Computed values

Pb2YSbO6 (No. 5)
functional: r²SCAN
calculated least direct gap: 3.24 eV

C26H24CoN2O12 (No. 2)
functional: HSE06
calculated least direct gap: 3.48 eV

Nd3CuGeS7 (P63)
functional: HSE06
remark: 4f levels left out
calculated least direct gap: 2.81 eV

ZnPtF5 (No. 15)
functional: HSE06
calculated least direct gap: 2.90 eV

RbY(NH2)4 (No. 15)
functional: HSE06
calculated least direct gap: 4.11 eV
calculated band gap with spin-orbit coupling: 4.07 eV

C4H15N9O12 (No. 2)
functional: r²SCAN+rVV10
calculated least direct gap: 2.15 eV

SrGdCoO4 (No. 107)
functional: HSE06
calculated least direct gap: 3.15 eV

Ca2MgAsN (No. 123)
functional: HSE06
calculated least direct gap: 0.06 eV
calculated band gap with spin-orbit coupling: 0.00 eV

TiVO3 (No. 161)
functional: HSE06
calculated least direct gap: 1.84 eV
density: 4.74 g/cm³
energy above competing phases: 21 meV/atom

CsRuAgH6 (Cm)
functional: HSE06
calculated least direct gap: 3.10 eV
calculated band gap with spin-orbit coupling: 2.07 eV

Li2V2Se3S (P3m1)
functional: HSE06
calculated least direct gap: 1.36 eV

AsSeI (P21/c), on the r2SCAN+rVV10 structure
functional: DD-r²SCANH with spin-orbit coupling
calculated least direct gap: 2.17 eV